Simulation summary

* MnZnCo₂Se₄ (P-42m): r2SCAN (remark: doubtful: the cells may be in different spin or electronic states, so their differences needn't come from the stated change) cell volume 183.5 Å³, number of atoms in the cell 8
* cubic SrNbO₃: MACE-MPA-0 (machine-learned potential) volume of the conventional unit cell 67.85 Å³, number of formula units Z 1
* LuIrAl (P-62m): PBEsol unit cell volume (9 atoms) 161.6 Å³
* yttrium disilicate (P4₁2₁2): HSE06 unit cell volume (44 atoms) 534.6 Å³
* Ag3PTe2S2 (Pc): PBEsol conventional cell volume (Z = 2) 404.0 Å³
* YTiAl₂O₆ (I-42m): SevenNet-l3i5 (machine-learned potential) unit cell volume (20 atoms) 195.5 Å³
* Ag₂GeS₃ (Imm2): SevenNet-l3i5 (machine-learned potential) conventional cell volume 276.8 Å³, number of formula units Z 2
* calcium (Im-3m): PET-MAD-S 1.6 (machine-learned potential) cell volume 85.59 Å³, number of atoms in the cell 2, volume per atom 42.79 Å³
* Sr₂NiRuO₆ (P4/mbm): r2SCAN conventional cell volume (Z = 2) 232.4 Å³
* WTiSi₂ (Pmc2₁): PBEsol cell volume V 113.2 Å³, number of atoms in the cell 8
* AsTeS₂ (P1): r²SCAN+D4 unit cell volume (8 atoms) 241.0 Å³
* cubic PbZrO3 (Pm-3m): PBEsol volume of the conventional unit cell (5 atoms) 71.02 Å³, volume per atom 14.20 Å³
* MgCo₂O₃ (C2/m): r²SCAN+U unit cell volume 230.2 Å³, number of formula units Z 4, volume per atom 9.590 Å³
* CdZnTe₂ (R3m): PBE unit cell volume (hexagonal axes) 394.6 Å³, number of formula units Z 3, volume per atom 32.88 Å³
* EuOs2P2 (I4/mmm): r2SCAN unit cell volume (Z = 2) 176.5 Å³
* Cu₅Ge (Cmmm): LDA volume of the conventional unit cell (Z = 2) 139.8 Å³, volume per atom 11.65 Å³
* Cr₆FeCo₅ (Immm): PET-OMat-S (machine-learned potential) cell volume (Z = 2) 275.8 Å³
* zirconium monophosphide (R3m): r2SCAN cell volume (hexagonal axes, Z = 6) 224.5 Å³, volume per atom 18.71 Å³
* ilmenite lithium niobate: r²SCANh unit cell volume (hexagonal axes) 331.8 Å³, number of atoms in the cell 30
* Be2CdZnTe2Se2 (Pmm2): PBEsol unit-cell volume 187.4 Å³, number of atoms in the cell 8
* Hf3ZrN2 (C2/m): r2SCAN volume of the conventional unit cell 376.8 Å³, number of formula units Z 4
* Li₂ScAl (Fm-3m): r2SCAN unit cell volume 269.0 Å³, number of formula units Z 4
* HfSnS3Se (Cm): rVV10 (remark: doubtful: it relaxed to a cell whose proportions differ from the given one's by over 8%) volume of the conventional unit cell (12 atoms) 289.4 Å³
* scandium aluminate perovskite (Pnma): PBEsol unit cell volume (20 atoms) 185.0 Å³
* Ta₃Mo₅ (Pmmm): PET-MAD-S 1.6 (machine-learned potential) unit cell volume (Z = 1) 131.9 Å³, volume per atom 16.49 Å³
* β-quartz silica: SevenNet-l3i5 (machine-learned potential) conventional cell volume 126.2 Å³, number of formula units Z 3, volume per atom 14.02 Å³
* osmium dioxide (P4₂/mnm): PBEsol cell volume (6 atoms) 63.82 Å³
* Hf₅Ru₄Co (P4/mmm): MACE-MPA-0 (machine-learned potential) unit cell volume 167.6 Å³, number of atoms in the cell 10
* Pb2Si7C (R3m): PET-OMat-S (machine-learned potential) unit cell volume (hexagonal axes, 30 atoms) 655.6 Å³, volume per atom 21.85 Å³
* CuAu-ordered GaAlAs2 (P-4m2): PET-MAD-S 1.6 (machine-learned potential) cell volume 91.52 Å³, number of atoms in the cell 4, volume per atom 22.88 Å³
* RbC (Immm): PBEsol volume of the conventional unit cell 234.2 Å³, number of atoms in the cell 8, volume per atom 29.27 Å³
* Ba₆GaBr₅ (C2/m): r²SCAN+rVV10 cell volume V 893.3 Å³, number of atoms in the cell 24